According to r2SCAN, Co5Ga4Al (P4/mmm) has a number of 3d electrons per cobalt atom in filled states of 8.0, a mean energy of the filled cobalt 3d states measured from the Fermi level of -1.81 eV, a number of 4s electrons per gallium atom in filled states of 1.0, a mean energy of the filled gallium 4s states measured from the Fermi level of -7.80 eV, a number of 4p electrons per gallium atom in filled states of 2.4 and a mean energy of the filled gallium 4p states measured from the Fermi level of -4.62 eV.